{"formula": "antiperovskite Sc3SnC", "xc": "r²SCAN", "mean Bader charge (Sc) [e]": 1.53, "mean Bader charge (Sn) [e]": -2.20, "mean Bader charge (C) [e]": -2.38}
{"formula": "Y3MgRh2", "sg": "P4/mmm", "xc": "r²SCAN", "mean Bader charge (Y) [e]": 1.47, "mean Bader charge (Mg) [e]": -0.44, "mean Bader charge (Rh) [e]": -1.99}
{"formula": "C12H38B4N2O6", "sg": "No. 2", "xc": "r²SCAN+rVV10", "mean Bader charge (C) [e]": 0.51, "mean Bader charge (H) [e]": -0.10, "mean Bader charge (B) [e]": 1.96, "mean Bader charge (O) [e]": -1.13, "mean Bader charge (N) [e]": -1.71}
{"formula": "Ce2Ni12P7", "sg": "No. 174", "xc": "r²SCAN", "mean Bader charge (Ce) [e]": 1.51, "mean Bader charge (Ni) [e]": 0.11, "mean Bader charge (P) [e]": -0.63}
{"formula": "Sc3HfNi8", "sg": "No. 160", "xc": "r²SCAN", "mean Bader charge (Sc) [e]": 1.50, "mean Bader charge (Hf) [e]": 1.44, "mean Bader charge (Ni) [e]": -0.74}
{"formula": "bismuth tetroxide", "sg": "No. 15", "xc": "r²SCAN", "mean Bader charge (Bi) [e]": 2.32, "mean Bader charge (O) [e]": -1.16}
{"formula": "Mg14CdZnO16", "sg": "P4/mmm", "xc": "r²SCAN", "mean Bader charge (Mg) [e]": 1.75, "mean Bader charge (Cd) [e]": 1.22, "mean Bader charge (Zn) [e]": 1.30, "mean Bader charge (O) [e]": -1.68}
{"formula": "PrPdIn", "sg": "No. 189", "xc": "r²SCAN", "mean Bader charge (Pr) [e]": 1.47, "mean Bader charge (Pd) [e]": -1.26, "mean Bader charge (In) [e]": -0.20}
{"formula": "CaMn2O4", "sg": "No. 2", "xc": "r²SCAN+U", "mean Bader charge (Ca) [e]": 1.61, "mean Bader charge (Mn) [e]": 1.76, "mean Bader charge (O) [e]": -1.28}